{"formula": "Ru2Zr3Mg", "sg": "P4/mmm", "xc": "r2SCAN", "density of states at the Fermi level [per eV per atom]": 0.27}
{"formula": "Sm5Si3C", "sg": "P63/mcm", "case": "Sm 3d XPS peak, reference: fcc samarium, in space group 225", "xc": "r2SCAN", "chemical shift of the core level [eV]": -0.16, "core-level shift excluding final-state screening [eV]": -0.62, "relaxation contribution to the binding energy shift [eV]": 0.45}
{"formula": "RuNiCa2Ge2", "sg": "P-4m2", "xc": "r2SCAN", "⟨q_Bader⟩(Ca) [e]": 1.32, "⟨q_Bader⟩(Ni) [e]": -0.29, "⟨q_Bader⟩(Ru) [e]": -0.66, "⟨q_Bader⟩(Ge) [e]": -0.84}
{"formula": "a-In33Mg8.8O58.2", "xc": "r2SCAN+rVV10", "remark": "a learned potential made the glass", "average Born dynamical charge of indium [e]": 3.22, "average Born dynamical charge of magnesium [e]": 2.04, "average Born dynamical charge of oxygen [e]": -2.13}
{"formula": "PuCu2Cl8", "sg": "P-1", "xc": "r2SCAN+U+rVV10", "occupied Cl 3p band centre relative to the VBM [eV]": -1.99}
{"formula": "In2SnS5", "sg": "P1", "xc": "PBEsol+D3", "remark": "doubtful: it includes the strain energy of another functional's geometry", "formation energy per atom [eV per atom]": -0.47}
{"formula": "GaZn2CuSr", "sg": "Imm2", "xc": "r2SCAN", "bulk resistivity times mean free path along the axis where the product is largest [×10⁻¹⁶ Ω m²]": 17.3}
{"formula": "Cd2SiS4", "sg": "I-4", "case": "carriers: both", "xc": "a model fitted to full electron-phonon transport (PBEsol, on bands fitted to HSE06's)", "optimal orientation-averaged n-type S²σ from a model fitted to full e-ph matrix elements [μW/(cm K²)]": 3.9}
{"formula": "BiSc4Se3", "sg": "Fmmm", "xc": "PBEsol", "DOS within ~0.4 eV of EF [states/eV per atom]": 0.566}
{"formula": "ZnZr5Sb3 (0001) surface", "sg": "P63/mcm", "case": "terminated by a half layer of Zr2Zn, with Zr3Sb3 beneath", "xc": "r2SCAN", "direction-averaged surface stress (tensile positive) [N/m]": 1.8}
{"formula": "BaCuGa", "sg": "P213", "xc": "linear response in r2SCAN", "EPC constant λ": 0.163}
{"formula": "ZnIrSr", "sg": "P-6m2", "xc": "vdW-DF", "softest optical mode frequency at q = 0 (negative if unstable) [1/cm]": 101.3}
{"formula": "Nb3CuO8", "sg": "P21/c", "xc": "r2SCAN", "F_vib(50 K) [meV/atom]": 65, "F_vib(100 K) [meV/atom]": 64, "F_vib(200 K) [meV/atom]": 54, "F_vib(298 K) [meV/atom]": 38, "F_vib(600 K) [meV/atom]": -51, "F_vib(1000 K) [meV/atom]": -223}
{"formula": "GaCo4La2Ge3", "sg": "P-4m2", "xc": "r2SCAN", "Ge-4p N(EF) per eV per Ge atom": 0.31}
{"formula": "SnCuAg2S4", "sg": "I-4", "case": "substitutional In impurity at the Sn site (In_Sn), 1-in-4 replacement", "xc": "r2SCAN", "substitution energy [eV]": 0.03}
{"formula": "CrB-type YGe", "sg": "Cmcm", "case": "dilute substitutional B impurity at the Ge site (B_Ge)", "xc": "r2SCAN", "enthalpy of dissolution per solute atom at saturation [eV]": 1.55, "volume change [Å³ per solute atom]": -11.1}